DFT results

| Crystal | System | Method | Remark | E$_{sol}$ relative to the pure solute element [eV] |
|---|---|---|---|---|
| D03 Cu$_{3}$Al | Zr in dilute solid solution | DFT (r2SCAN) | it replaces Al; with a chemical potential of -0.61 eV for the replaced atom | 0.59 |